Calculated properties

1. LiTbCu2P2 (space group P-3m1, no. 164): r²SCAN resistivity times mean free path along worst axis 85.6 ×10⁻¹⁶ Ω m²
2. EuMnRhGe2 (space group I-4m2, no. 119): r²SCAN resistivity times mean free path along worst axis 34.6 ×10⁻¹⁶ Ω m²
3. La2Ni4SnSb3 (space group P-4m2, no. 115): r²SCAN resistivity times mean free path along worst axis 24.0 ×10⁻¹⁶ Ω m²
4. Ti6CuSb2 (space group P-62m): r²SCAN resistivity times mean free path along worst axis 66.5 ×10⁻¹⁶ Ω m²
5. ordered CaPd2Ga1.5Al0.5 (space group P-4m2, no. 115): r²SCAN resistivity times mean free path along worst axis 21.3 ×10⁻¹⁶ Ω m²
6. Y2CoSi3 (space group P6/mmm): r²SCAN resistivity times mean free path along worst axis 23.5 ×10⁻¹⁶ Ω m²
7. Ta2V3Fe (space group R-3m, no. 166): r²SCAN resistivity times mean free path along worst axis 24.1 ×10⁻¹⁶ Ω m²
8. Pd3Bi (space group Pmmn): r²SCAN resistivity times mean free path along worst axis 20.1 ×10⁻¹⁶ Ω m²
9. Pd5Bi4 (space group C2/m, no. 12): r²SCAN resistivity times mean free path along worst axis 20.5 ×10⁻¹⁶ Ω m²
10. YAgIn (space group P63/mmc): r²SCAN resistivity times mean free path along worst axis 18.2 ×10⁻¹⁶ Ω m²
11. Pd3Pt4Ge (space group I4/mmm): r²SCAN resistivity times mean free path along worst axis 22.5 ×10⁻¹⁶ Ω m²
12. Sc4AuSnN2 (space group P-6m2): r²SCAN resistivity times mean free path along worst axis 119 ×10⁻¹⁶ Ω m²
13. Y2AgAu3Al4 (space group P-4m2, no. 115): r²SCAN resistivity times mean free path along worst axis 19.3 ×10⁻¹⁶ Ω m²
14. Ti6AuAs2 (space group P-62m, no. 189): r²SCAN resistivity times mean free path along worst axis 48.5 ×10⁻¹⁶ Ω m²
15. SrFeRhSi2 (space group I-4m2, no. 119): r²SCAN resistivity times mean free path along worst axis 42.1 ×10⁻¹⁶ Ω m²
16. Ca2Pt3AuGa4 (space group P-4m2, no. 115): r²SCAN resistivity times mean free path along worst axis 25.0 ×10⁻¹⁶ Ω m²